Computed values

DFT-PBEsol predicts that cubic Laves phase Al2La (Fd-3m) has a cell volume V (Z = 8) of 523.4 Å³.
DFT-PBEsol predicts that orthorhombic Mg2CaTe3 (Immm) has a cell volume V of 331.9 Å³, a number of atoms in the cell of 12 and a volume per atom of 27.66 Å³.
DFT-PBEsol predicts that monoclinic HgCd2SeTe2 (Cm) has a cell volume V of 386.2 Å³ and a number of formula units Z of 2.
DFT-r2SCAN gives monoclinic Pb(HCO2)2 (P2_1/c) a cell volume V of 231.5 Å³ and a number of formula units Z of 2.